{"compound": "FeBi2O6 (103)", "space_group": "#136", "system": "outermost layer O, subsurface 2 O, Bi2Fe, 2 O, O and O", "method": "r²SCAN", "surface formation energy [J m⁻²]": 0.59}
{"compound": "Pb4MgS2Se3 (11-20)", "space_group": "#160", "system": "film 4.2 angstroms in thickness", "method": "r²SCAN", "remark": "doubtful: the cells may differ in a second way, such as a distortion that only some of them made, so their differences needn't come from the stated change", "surface formation energy [J m⁻²]": 0.20}
{"compound": "Y7As3Se6", "space_group": "C2/m", "system": "(001) surface", "method": "r2SCAN+rVV10", "surface formation energy [J m⁻²]": 0.76}
{"compound": "InCdAgSe3 (110)", "space_group": "#122", "method": "r2SCAN+rVV10", "surface formation energy [J m⁻²]": 0.46}
{"compound": "strontianite (SrCO3)", "space_group": "Pnma", "system": "(201) surface", "method": "r²SCAN", "surface formation energy [J m⁻²]": 0.59}
{"compound": "PbMg24Ni7O32", "space_group": "Pm-3m", "system": "(100) surface", "method": "r2SCAN+U", "surface formation energy [J m⁻²]": 0.69}
{"compound": "CdBeGe2P4 (121)", "space_group": "#82", "method": "r2SCAN+rVV10", "surface formation energy [J m⁻²]": 0.99}
{"compound": "Re2Be", "space_group": "I4/mcm", "system": "(100) surface", "method": "r²SCAN", "surface formation energy [J m⁻²]": 4.03}
{"compound": "InPt5Si (113)", "space_group": "#123", "method": "r²SCAN", "surface formation energy [J m⁻²]": 1.73}
{"compound": "Bi3GeS6", "space_group": "Cmc21", "system": "(110) surface, ending in S over Bi", "method": "r2SCAN+rVV10", "surface formation energy [J m⁻²]": 0.21}
{"compound": "Cr5B3 (101)", "space_group": "#140", "system": "outermost layer half a layer of B, subsurface Cr, B and Cr", "method": "r²SCAN", "surface formation energy [J m⁻²]": 3.79}
{"compound": "Fe5CoGa2", "space_group": "P-4m2", "system": "(111) surface", "method": "r²SCAN", "surface formation energy [J m⁻²]": 2.10}
{"compound": "BaCd2", "space_group": "Imma", "system": "(110) surface, 11.0 Å film", "method": "MS0", "remark": "doubtful: it includes the strain energy of another functional's geometry", "surface formation energy [J m⁻²]": 0.61}
{"compound": "Sr3Li4Ge2N6 (010)", "space_group": "#12", "method": "r²SCAN", "surface formation energy [J m⁻²]": 0.97}
{"compound": "barium metatantalate (10-11)", "space_group": "#162", "system": "film 10.7 angstroms in thickness", "method": "AM05", "remark": "doubtful: it includes the strain energy of another functional's geometry", "surface formation energy [J m⁻²]": 0.66}
{"compound": "YPtAu2", "space_group": "I4/mmm", "system": "(100) surface, 6.1 Å film", "method": "r²SCAN", "surface formation energy [J m⁻²]": 1.46}
{"compound": "RuReCeB6 (110)", "space_group": "#44", "method": "r²SCAN", "surface formation energy [J m⁻²]": 1.98}
{"compound": "In2Ge3SiS2 (01-15)", "space_group": "#156", "method": "r2SCAN+rVV10", "remark": "perhaps lowered by a distortion", "surface formation energy [J m⁻²]": 0.88}
{"compound": "SnCu3Li5Na6Te9 (510)", "space_group": "#20", "method": "r²SCAN", "surface formation energy [J m⁻²]": 0.31}
{"compound": "La5Ge2C2 (010)", "space_group": "#55", "system": "outermost layer La, subsurface Ge", "method": "r²SCAN", "surface formation energy [J m⁻²]": 0.92}
{"compound": "ZrTiS6", "space_group": "Pm", "system": "(001) surface", "method": "r2SCAN+rVV10", "surface formation energy [J m⁻²]": 0.18}
{"compound": "Y2Ge3O9", "space_group": "P63/mcm", "system": "(11-20) surface", "method": "r²SCAN", "surface formation energy [J m⁻²]": 0.77}
{"compound": "Al2Mg2BaN4 (100)", "space_group": "#83", "method": "r²SCAN", "surface formation energy [J m⁻²]": 1.32}
{"compound": "Cs2ZnSnTe4", "space_group": "I-42m", "system": "(100) surface, 9.0 Å film", "method": "LDA", "remark": "doubtful: it includes the strain energy of another functional's geometry", "surface formation energy [J m⁻²]": 0.23}